DFT results

Q: What does DFT (r2SCAN) give for Dy2Pd2Pb in P4/mbm?
A: The phonon-limited resistivity at 300 K along the most conductive direction (r2SCAN) is 19.39 uOhm cm, the resistivity ratio of the least conductive to the most conductive direction at the r2SCAN level is 1.77, the ρ<sub>ph</sub>(77 K) from Ziman's formula with r2SCAN is 5.97 uOhm cm, the r2SCAN relative temperature coefficient of the electron-phonon resistivity, d(ln ρ)/dT, at 300 K is 0.341 % per K, the τ<sub>Drude</sub>(300 K) is 9.4 fs and the ħω_p (r²SCAN) is 4.37 eV.